Y4IrPd3 in P4/mmm by DFT (r2SCAN) => distance to the convex hull 29 meV/atom, E_coh 5.38 eV atom⁻¹, electronic density of states at the Fermi level N(EF) 0.55 per eV per atom, unrenormalised electronic heat capacity coefficient 10.32 mJ/(mol K²), crystallographic density Dx 8.56 g/cm3, E_form (SOC) -0.884 eV atom⁻¹
La8FeRh2 in C2/m by DFT (r2SCAN) => distance to the convex hull 142 meV/atom, E_coh 4.48 eV atom⁻¹, electronic density of states at the Fermi level N(EF) 0.92 per eV per atom, unrenormalised electronic heat capacity coefficient 23.8 mJ/(mol K²), crystallographic density Dx 6.32 g/cm3
Y3Fe2Ni4 in C2/m by DFT (r2SCAN) => distance to the convex hull 42 meV/atom, E_coh 4.73 eV atom⁻¹, electronic density of states at the Fermi level N(EF) 0.66 per eV per atom, unrenormalised electronic heat capacity coefficient 14.04 mJ/(mol K²), crystallographic density Dx 6.51 g/cm3
Cs2KMnI6 in P-3m1 by r²SCAN+U+rVV10 => distance to the convex hull 83 meV/atom, electronic density of states at the Fermi level N(EF) 0.19 per eV per atom, unrenormalised electronic heat capacity coefficient 4.4 mJ/(mol K²), crystallographic density Dx 4.03 g/cm3, E_form (SOC) -1.247 eV atom⁻¹